First-principles data

formula  symmetry  functional  result
YCu4ZnGa2  R-3m  r²SCAN  energy above hull 101 meV/atom; cohesive energy 3.60 eV/atom; states at Fermi level 0.38 per eV per atom; unenhanced Sommerfeld coefficient 7.20 mJ/(mol K²); density 7.48 g/cm³
NbPd  P4/nmm  PBEsol+DMFT  electronic heat capacity coefficient γ 4.458 mJ/(mol K²)